Calculated properties

Crystal  Symmetry  Case  Method  Maximum PF/τ at 300 K [×10¹⁰ W/(m K² s)]  Maximum PF/τ at 600 K [×10¹⁰ W/(m K² s)]  Maximum PF/τ at 900 K [×10¹⁰ W/(m K² s)]
BaMgPF  P4/nmm  holes  HSE06+SOC  21  43  68